## Tl3AsSe3 (R3m)
hybrid DFT (HSE06) results
unit-cell volume (hexagonal axes): 648.4 Å³
number of atoms in the cell: 21

## TaZr<sub>3</sub>C<sub>4</sub> (R-3m)
DFT (r2SCAN) results
cell volume (hexagonal axes, 24 atoms): 300.5 Å³

## Al<sub>3</sub>MoY<sub>2</sub> (R-3m)
PET-OMat-S (machine-learned potential) results
volume of the conventional unit cell (hexagonal axes, Z = 3): 363.7 Å³

## TaPmBr<sub>8</sub> (P2<sub>1</sub>/c)
r2SCAN+rVV10 results
cell volume V: 1261 Å³
number of formula units Z: 4

## C5H12Te4 (I-4)
r2SCAN+rVV10 results
volume of the conventional unit cell (Z = 2): 609.2 Å³

## La2HgO2 (I4/mmm)
DFT (r2SCAN) results
volume of the unit cell (Z = 2): 223.1 Å³

## Pb<sub>3</sub>Sb<sub>2</sub>O<sub>8</sub> (C2/m)
r2SCAN+rVV10 results
cell volume V: 415.2 Å³
number of formula units Z: 2

## CuCd<sub>6</sub> (R-3)
hybrid DFT (HSE06) results
unit cell volume (hexagonal axes, Z = 3): 434.1 Å³

## WHfC2 (P-6m2)
DFT (r2SCAN) results
cell volume (Z = 1): 52.64 Å³
volume per atom: 13.16 Å³

## Cu<sub>3</sub>Ta (P-6m2)
MS2 results
cell volume (4 atoms): 53.39 Å³

## Ba<sub>2</sub>NpO<sub>10</sub>P<sub>2</sub> (C2/m)
DFT (r2SCAN) results
unit cell volume (Z = 2): 468.3 Å³

## Ga<sub>4</sub>Sb<sub>3</sub>As (P-43m)
DFT-PBEsol results
unit cell volume: 217.3 Å³
number of formula units Z: 1
volume per atom: 27.16 Å³

## Li4MgZn3As4 (P-43m)
DFT (r2SCAN) results
unit-cell volume: 213.3 Å³
number of formula units Z: 1
volume per atom: 17.78 Å³

## Pd<sub>3</sub>CoGe<sub>2</sub> (P-62m)
DFT (r2SCAN) results
unit cell volume (18 atoms): 259.7 Å³

## AlAsO<sub>4</sub> (F-43m)
hybrid DFT (HSE06) results
remark: doubtful: two programs disagree under PBEsol
conventional cell volume: 477.8 Å³
number of atoms in the cell: 24
volume per atom: 19.91 Å³

## CCl3F3Ge (C2/m)
HSE06+D3 results
unit cell volume: 733.7 Å³
number of formula units Z: 4